We ran r2SCAN on ScNaP2S6 (space group Fdd2) and found that its vibrational entropy S_vib at T = 50 K is 31 J/(mol K), its vibrational entropy S_vib at T = 100 K is 89 J/(mol K), its vibrational entropy S_vib at T = 200 K is 194 J/(mol K), its vibrational entropy S_vib at T = 298 K is 273 J/(mol K), its vibrational entropy S_vib at T = 600 K is 432 J/(mol K) and its vibrational entropy S_vib at T = 1000 K is 556 J/(mol K). We ran r2SCAN on NaBa3PdO6 (space group R-3c) and found that its vibrational entropy S_vib at T = 50 K is 25 J/(mol K), its vibrational entropy S_vib at T = 100 K is 85 J/(mol K), its vibrational entropy S_vib at T = 200 K is 198 J/(mol K), its vibrational entropy S_vib at T = 298 K is 287 J/(mol K), its vibrational entropy S_vib at T = 600 K is 463 J/(mol K) and its vibrational entropy S_vib at T = 1000 K is 600 J/(mol K). We ran r2SCAN+rVV10 on Cs6AlSb3 (cesium aluminum antimonide) (space group P21/m) and found that its vibrational entropy S_vib at T = 50 K is 150 J/(mol K), its vibrational entropy S_vib at T = 100 K is 288 J/(mol K), its vibrational entropy S_vib at T = 200 K is 448 J/(mol K), its vibrational entropy S_vib at T = 298 K is 544 J/(mol K), its vibrational entropy S_vib at T = 600 K is 717 J/(mol K) and its vibrational entropy S_vib at T = 1000 K is 844 J/(mol K). We ran r2SCAN on sodalite-type Ga3Na4Ge3O12Cl and found that its vibrational entropy S_vib at T = 50 K is 44 J/(mol K), its vibrational entropy S_vib at T = 100 K is 147 J/(mol K), its vibrational entropy S_vib at T = 200 K is 345 J/(mol K), its vibrational entropy S_vib at T = 298 K is 504 J/(mol K), its vibrational entropy S_vib at T = 600 K is 846 J/(mol K) and its vibrational entropy S_vib at T = 1000 K is 1122 J/(mol K). We ran r2SCAN on CsHf2(PO4)3 (space group R-3c) and found that its vibrational entropy S_vib at T = 50 K is 36 J/(mol K), its vibrational entropy S_vib at T = 100 K is 104 J/(mol K), its vibrational entropy S_vib at T = 200 K is 236 J/(mol K), its vibrational entropy S_vib at T = 298 K is 344 J/(mol K), its vibrational entropy S_vib at T = 600 K is 587 J/(mol K) and its vibrational entropy S_vib at T = 1000 K is 796 J/(mol K). We ran r2SCAN on olivine-type ZnEr2S4 and found that its vibrational entropy S_vib at T = 50 K is 28.0 J/(mol K), its vibrational entropy S_vib at T = 100 K is 78.4 J/(mol K), its vibrational entropy S_vib at T = 200 K is 165.2 J/(mol K), its vibrational entropy S_vib at T = 298 K is 227.5 J/(mol K), its vibrational entropy S_vib at T = 600 K is 343.7 J/(mol K) and its vibrational entropy S_vib at T = 1000 K is 431.9 J/(mol K). We ran r2SCAN on La2O4 (space group Immm) and found that its vibrational entropy S_vib at T = 50 K is 10.8 J/(mol K), its vibrational entropy S_vib at T = 100 K is 40.2 J/(mol K), its vibrational entropy S_vib at T = 200 K is 100.8 J/(mol K), its vibrational entropy S_vib at T = 298 K is 147.6 J/(mol K), its vibrational entropy S_vib at T = 600 K is 242.4 J/(mol K) and its vibrational entropy S_vib at T = 1000 K is 316.2 J/(mol K). We ran r2SCAN on Ca2BiHfO6 (calcium bismuth hafnium oxide) (space group R3) and found that its vibrational entropy S_vib at T = 50 K is 15 J/(mol K), its vibrational entropy S_vib at T = 100 K is 56 J/(mol K), its vibrational entropy S_vib at T = 200 K is 149 J/(mol K), its vibrational entropy S_vib at T = 298 K is 226 J/(mol K), its vibrational entropy S_vib at T = 600 K is 383 J/(mol K) and its vibrational entropy S_vib at T = 1000 K is 507 J/(mol K).